First-principles data

MoO3 (space group Cmcm), (010) surface, ending in 2 O over Mo, from the bulk band edges by r²SCAN => VBM depth below vacuum 8.29 eV; vs expt.: MoO3 (Pnma): surface ionisation energy = 9.5 eV
NaAgF4(001) surface (space group I4/mcm, #140), terminated by half a plane of Ag, with 2 F beneath, from the bulk band edges by r²SCAN => VBM depth below vacuum 9.06 eV
ZnAlSbSe(11-20) surface (space group R3m, #160) by r2SCAN+rVV10 => VBM depth below vacuum 5.21 eV
Bi2Te2Se (space group P21/m), (010) surface, 8.7 Å film by r²SCAN => VBM depth below vacuum 5.54 eV
HfPt2S3Se3, substitutional Te on the S site (TeS) (site 2 of 3) in a sheet, on 1 of 9 sublattice sites by TM => VBM depth below vacuum 5.47 eV
KGdS2(11-20) surface (space group R-3m, #166), slab thickness = 8.1 Å by r²SCAN => VBM depth below vacuum 4.73 eV
YCrO3(001) surface (space group Pnma, #62), slab thickness = 7.8 Å by r²SCAN (remark: not the ground state) => VBM depth below vacuum 4.59 eV
ScGa2RhO6(10-11) surface (space group P-3m1, #164) by r²SCAN => VBM depth below vacuum 5.45 eV